Computed values

With r²SCAN+D4, we obtain for triclinic AlBr4Hg4 in P-1, triclinic a magnetic moment of 0.00 μB/formula unit.